mullite-type PbAlO(BO₃)
functional: r²SCAN
C11: 87.7 GPa
C12: 38.0 GPa
C13: 84.5 GPa
C22: 242 GPa
C23: 70.9 GPa
C33: 151 GPa

tetragonal Ti₄CoBi₂ (space group #140)
functional: r²SCAN
C11: 157 GPa
C12: 37.0 GPa
C13: 50.4 GPa
C33: 197 GPa
C44: 49.6 GPa
C66: 53.8 GPa

YbCoC2 (space group Amm2)
functional: r²SCAN
C44: 131 GPa
C55: 80.0 GPa
C66: 81.7 GPa

Sr3Pd2P3 (space group Cmcm)
functional: r²SCAN
C44: 43.4 GPa
C55: 44.6 GPa
C66: 31.1 GPa

monoclinic Ti₃Ta₂Co₂ (space group #12)
functional: r²SCAN
C46: -0.8 GPa

monoclinic C₁₃H₁₂O₄ (space group #4)
functional: r2SCAN+rVV10
C44: 4.8 GPa
C55: 3.9 GPa
C66: 7.6 GPa
C15: -1.6 GPa
C25: -1.2 GPa
C35: 0.4 GPa

triclinic Ba₂As₂O₇ (space group #2)
functional: r²SCAN
C24: 0.5 GPa
C25: 6.2 GPa
C26: 0.4 GPa
C34: 17.4 GPa
C35: 4.7 GPa
C36: -2.1 GPa

orthorhombic BaCuTiS₃ (space group #63)
functional: r²SCAN
C44: 28.4 GPa
C55: 42.6 GPa
C66: 50.3 GPa

orthorhombic HfZrNi (space group #69)
functional: r²SCAN
C44: 15.0 GPa
C55: 40.9 GPa
C66: 15.4 GPa

C3H9AsN6O4 (space group P-1)
functional: r2SCAN+rVV10
C24: 14.3 GPa
C25: 0.0 GPa
C26: 16.6 GPa
C34: 5.9 GPa
C35: -12.8 GPa
C36: 10.0 GPa

cubic Ta₆RuGa (space group #200)
functional: r²SCAN
C11: 417 GPa
C12: 120 GPa
C44: 79.3 GPa

La4Mg5Co2 (space group P2/m)
functional: r²SCAN
C46: -0.8 GPa

tetragonal YNi₄Ga₈ (space group #139)
functional: r²SCAN
C11: 237 GPa
C12: 93.0 GPa
C13: 74.3 GPa
C33: 227 GPa
C44: 64.6 GPa
C66: 68.9 GPa

AgCuZnSnSe4 (space group I-4)
functional: r2SCAN+rVV10
C16: 0.9 GPa

hexagonal Hf₃Zr₃NiSn₂ (space group #189)
functional: r²SCAN
C11: 211 GPa
C12: 69.2 GPa
C13: 99.1 GPa
C33: 149 GPa
C44: 88.4 GPa

Y4Ga2S (space group C2/m)
functional: r²SCAN
C46: 9.9 GPa